Calculated properties

Crystal & Space group & Method & D$_{calc}$ [g/cm^3] & Energy above the lowest-energy combination of other phases [meV/atom] & Cohesive energy per atom [eV atom⁻¹] & Total DOS at the Fermi energy [per eV per atom] \\
\hline
ScCoSi & Pnma & DFT (r2SCAN) & 5.03 & -58 & 5.25 & 0.33 \\